DFT results

With r2SCAN+U, we obtain for LiMnPd2O4 in Cccm, No. 66 a density of 6.09 g/cc.
Calculations on ordered Na1.5Li0.5TiO3 in C2/m, No. 12 with r2SCAN yield a density of 3.58 g/cc and an atomization energy per atom of 5.32 eV/atom.
With r2SCAN, we obtain for L21 Ru2ZrSn a density of 10.28 g/cc, an atomization energy per atom of 6.04 eV/atom and a density of states at the Fermi level of 0.021 per eV per atom.
Calculations on RbY2SbS5 in Fmmm, No. 69 with r2SCAN+rVV10 yield a density of 3.72 g/cc and an atomization energy per atom of 4.77 eV/atom.
Calculations on Rb2PdI4 in I4/mmm, No. 139 with r2SCAN yield a density of 4.01 g/cc, an energy relative to the most stable decomposition products of 5 meV/atom and an atomization energy per atom of 2.63 eV/atom.
With r2SCAN, we obtain for LaPt3B in P4mm, No. 99 a density of 14.55 g/cc, an energy relative to the most stable decomposition products of -46 meV/atom, an atomization energy per atom of 6.41 eV/atom and a density of states at the Fermi level of 0.11 per eV per atom.
Calculations on Zr2RhIrBi2 in P-4m2, No. 115 with r2SCAN+D4 yield a density of 11.29 g/cc and an energy relative to the most stable decomposition products of 0 meV/atom.
Calculations on Mg2Pt in I4/mcm with r2SCAN yield a density of 7.21 g/cc, an energy relative to the most stable decomposition products of -18 meV/atom, an atomization energy per atom of 3.77 eV/atom and a density of states at the Fermi level of 0.23 per eV per atom.
With r2SCAN, we obtain for Eu2H3Cl in P-3m1 a density of 6.02 g/cc, an energy relative to the most stable decomposition products of 10 meV/atom and an atomization energy per atom of 3.33 eV/atom.
With r2SCAN, we obtain for Sc2Rh7Zn7 in R-3m, No. 166 a density of 9.35 g/cc, an atomization energy per atom of 4.14 eV/atom and a density of states at the Fermi level of 0.30 per eV per atom.
With r2SCAN+U, we obtain for Cs2CrF4 in P4/mmm, No. 123 a density of 3.76 g/cc.
Calculations on Fe6AlSi in P4/mmm, No. 123 with r2SCAN yield a density of 7.28 g/cc and an atomization energy per atom of 4.66 eV/atom.
Calculations on ZrPt3 in P63/mmc with PBE yield a density of 16.93 g/cc, an energy relative to the most stable decomposition products of 20 meV/atom, an atomization energy per atom of 6.73 eV/atom and a density of states at the Fermi level of 0.19 per eV per atom.
Calculations on CaLa2Ru2 in P-6m2, No. 187 with PBE yield a density of 5.27 g/cc, an energy relative to the most stable decomposition products of 112 meV/atom, an atomization energy per atom of 4.82 eV/atom and a density of states at the Fermi level of 1.51 per eV per atom.
Calculations on 2H-barium nickelate with PBE yield a density of 5.95 g/cc, an energy relative to the most stable decomposition products of -102 meV/atom and an atomization energy per atom of 4.89 eV/atom.
With r2SCAN+rVV10, we obtain for Ba2CuO2Cl2 in I4/mmm, No. 139 a density of 5.35 g/cc, an energy relative to the most stable decomposition products of -4 meV/atom and an atomization energy per atom of 4.84 eV/atom.
With r2SCAN, we obtain for HfNi5 in P6/mmm, No. 191 a density of 10.57 g/cc, an energy relative to the most stable decomposition products of 67 meV/atom, an atomization energy per atom of 5.20 eV/atom and a density of states at the Fermi level of 0.78 per eV per atom.
Calculations on (As4S4)2(SBr2) in P1, No. 1 with r2SCAN+D4 yield a density of 3.26 g/cc and an energy relative to the most stable decomposition products of 110 meV/atom.
Calculations on Sc9B4C3 in R-3m with r2SCAN yield a density of 3.30 g/cc, an atomization energy per atom of 5.87 eV/atom and a density of states at the Fermi level of 0.533 per eV per atom.
With r2SCAN, we obtain for rhombohedral calcium uranate a density of 7.44 g/cc, an energy relative to the most stable decomposition products of -122 meV/atom and an atomization energy per atom of 6.63 eV/atom. When it is measured, the density is 7.45 g/cm³.
With PBE, we obtain for Ti4SiC5 in I4/m, No. 87 a density of 4.71 g/cc, an energy relative to the most stable decomposition products of 286 meV/atom, an atomization energy per atom of 6.92 eV/atom and a density of states at the Fermi level of 0.16 per eV per atom.
With r2SCAN, we obtain for Li10Hg2O7 in Fmm2 a density of 4.99 g/cc, an energy relative to the most stable decomposition products of 59 meV/atom and an atomization energy per atom of 3.58 eV/atom.
Calculations on CaThNi4 in F-43m with PBEsol yield a density of 9.30 g/cc and a density of states at the Fermi level of 0.29 per eV per atom.
Calculations on LiNbN2 in Fdd2, No. 43 with r2SCAN+rVV10 yield a density of 5.27 g/cc, an energy relative to the most stable decomposition products of -39 meV/atom and an atomization energy per atom of 5.68 eV/atom.